First-principles data

## monoclinic FeCo3MgO8 [C2/m]
r²SCAN+U shifted to the HSE06 gap results
refractive index in the long-wavelength limit: 2.43
ion-clamped dielectric constant: 5.92
n(589 nm): 2.69
long-wavelength birefringence: 0.459
direct optical absorption onset E_onset at 1 μm⁻¹: 2.34 eV